C10H2F2O2S2 (space group C2/c) by HSE06+D3 => volume of the unit cell 1941 Å³, number of formula units Z 8, volume per atom 13.48 Å³
Cr9Ag2CuO16 (space group P-4m2) by PBE+U => volume of the unit cell 320.0 Å³, number of atoms in the cell 28
tetragonal Ta-Rh-Ni compound TaRhNi2 (space group P4/mmm) by DFT-PBEsol => volume of the unit cell (Z = 1) 50.93 Å³, volume per atom 12.73 Å³
AgNa2Cl3 (space group P-3m1) by DFT-r2SCAN => volume of the unit cell (Z = 1) 130.7 Å³, volume per atom 21.79 Å³
trigonal In3AlAs2Sb2 (space group P3m1) by DFT-r2SCAN => volume of the unit cell 242.1 Å³, number of formula units Z 1
orthorhombic VNO2Cl6 (space group Cmmm) by HSE06+D3 => volume of the unit cell 451.4 Å³, number of atoms in the cell 20, volume per atom 22.57 Å³
La2PtAlSi2 (space group Imm2) by DFT-PBE => volume of the unit cell (12 atoms) 273.1 Å³
trigonal TiMoN2 (titanium molybdenum nitride) (space group P-3m1) by SevenNet-l3i5 (machine-learned potential) => volume of the unit cell (Z = 1) 40.52 Å³
Ag24FeP23S24 (space group Cm) by DFT-r2SCAN => volume of the unit cell (Z = 2) 2995 Å³
Ga2ZrF6 (space group P-3m1) by HSE06+D3 => volume of the unit cell (9 atoms) 173.2 Å³
tetragonal FrGaF4 (francium gallium fluoride) (space group P4/nmm) by DFT-r2SCAN => volume of the unit cell 397.4 Å³, number of formula units Z 4
monoclinic Mg2Hg2Pb3GeAs8 (space group C2) by GAM => volume of the unit cell 996.3 Å³, number of formula units Z 2